First-principles data

Ta3Te2 (I4/mmm) by linear response in PBEsol, with spin-orbit coupling → electron-phonon coupling constant λ including spin-orbit coupling 0.47